TlBiTe2 (R3m, No. 160), temperature: 300, bands: hse06, carriers: electrons, doping: 19 | strained cells' levels (r²SCAN, without spin-orbit coupling) | CBM deformation potential E_def 2.1 eV
LuSnSbO6 (P312, No. 149) | strained cells' levels (r²SCAN, without spin-orbit coupling) | CBM deformation potential E_def 6.8 eV
Na4InGa3Bi2Sb14 (Pm, No. 6), temperature: 600, bands: hse06, carriers: electrons, doping: 19 | strained cells' levels (r²SCAN, without spin-orbit coupling) | CBM deformation potential E_def 3.1 eV
Y3GaO6 (Cmc21, No. 36) | strained cells' levels (r²SCAN, without spin-orbit coupling) | CBM deformation potential E_def 2.4 eV